Task: estimate the r²SCAN+SOC result for HfTa2WO10 in P4mm.
Answer: volume of the conventional unit cell 200.9 Å³ and number of formula units Z 1

Q: What does MACE-MPA-0 (machine-learned potential) give for La2TiScO6 in P4/mmm?
A: The unit cell volume (10 atoms) is 128.7 Å³.

Task: estimate the GGA-PBEsol result for Ge3N4 in P31c.
Answer: unit cell volume (Z = 4) 349.1 Å³

Task: estimate the SevenNet-0 (machine-learned potential) result for RhNi4 in I4/m.
Answer: unit cell volume (Z = 2) 115.6 Å³

Q: What does GGA-PBEsol give for In2Si5 in R-3m?
A: The volume of the unit cell (hexagonal axes) is 396.9 Å³, the number of atoms in the cell is 21 and the volume per atom is 18.90 Å³.

Q: What does r²SCAN give for InMo3Se3 in P63/m?
A: The cell volume is 318.8 Å³ and the number of atoms in the cell is 14.

Q: What does r²SCAN give for Pb2MgReO6 in Fm-3m?
A: The volume of the unit cell is 502.0 Å³, the number of atoms in the cell is 40 and the volume per atom is 12.55 Å³.

Q: What does PET-OMAD-S (machine-learned potential) give for Ca2Mg4AsBi3 in P3m1?
A: The unit cell volume is 277.5 Å³, the number of atoms in the cell is 10 and the volume per atom is 27.75 Å³.

Q: What does MACE-MPA-0 (machine-learned potential) give for Sc6In2GaS3 in C2/m?
A: The unit cell volume is 492.8 Å³, the number of formula units Z is 2 and the volume per atom is 20.53 Å³.

Task: estimate the GGA-PBEsol result for Ba2NdPaO6 in Fm-3m.
Answer: cell volume V 697.2 Å³, number of atoms in the cell 40 and volume per atom 17.43 Å³

Task: estimate the PET-MAD-S 1.6 (machine-learned potential) result for Mg2Pb2ZnSe5 in Imm2.
Answer: cell volume (20 atoms) 605.9 Å³

Q: What does r²SCAN+rVV10 give for ZrW2O8 in C2/m?
A: The unit cell volume is 314.2 Å³ and the number of atoms in the cell is 22.

Task: estimate the r²SCAN result for low albite (NaAlSi3O8).
Answer: conventional cell volume (26 atoms) 331.5 Å³

Q: What does r²SCAN+D4 give for C14H20AuF12N2O2 in P2/c?
A: The conventional cell volume is 982.7 Å³, the number of atoms in the cell is 102 and the volume per atom is 9.634 Å³.

Q: What does GGA-PBEsol give for Ru5CoSi2Ge in Amm2?
A: The volume of the conventional unit cell (Z = 2) is 234.6 Å³.

Task: estimate the optPBE-vdW result for Rh3P2 in P-4m2.
Answer: cell volume V 71.68 Å³ and number of formula units Z 1

Q: What does r²SCAN give for RbTaF6 in P6_3/mmc?
A: The unit-cell volume (Z = 2) is 421.0 Å³ and the volume per atom is 26.31 Å³.

Task: estimate the GGA-PBEsol result for ScTi3Be2Si4 in Cm.
Answer: unit cell volume 273.2 Å³ and number of formula units Z 2

Q: What does GGA-PBE give for ScInN2 in C2?
A: The volume of the conventional unit cell (24 atoms) is 294.7 Å³.

Task: estimate the MACE-MPA-0 (machine-learned potential) result for La4HfZrRu2As4O4 in I-42m.
Answer: conventional cell volume (32 atoms) 610.2 Å³

Task: estimate the r²SCAN+D3(BJ)-ATM result for NbSn2Se6 in C2/m.
Answer: unit-cell volume 461.7 Å³, number of formula units Z 2 and volume per atom 25.65 Å³

Q: What does r²SCAN give for Ti7Ni6 in R-3m?
A: The cell volume V (hexagonal axes, Z = 3) is 525.0 Å³.

Q: What does r²SCAN give for LaAu2GaAl in P4/nmm?
A: The unit cell volume (10 atoms) is 208.1 Å³.

Task: estimate the r²SCAN result for Sr3ZnNb2O9 in P-3m1.
Answer: volume of the conventional unit cell 194.1 Å³, number of atoms in the cell 15 and volume per atom 12.94 Å³